DFT results

| Compound | Space group | Method | Remark | Result |
|---|---|---|---|---|
| TBCCO-2212 | I4/mmm, #139 | PBEsol | - | magnetic moment 0.00 μB/formula unit |
| CuCdSn2O6 | R3 | r2SCAN | another spin order may be lower | total spin moment per formula unit 1.0 μB |